Simulation summary

When C7H5O2Cl (chlorobenzoic acid) in P-1 is calculated with r²SCAN+rVV10, the bulk modulus is 14 GPa.

We ran r²SCAN+rVV10 on As1 Br6 Cs2 Hg1 in Fm-3m and found that its bulk modulus is 28 GPa.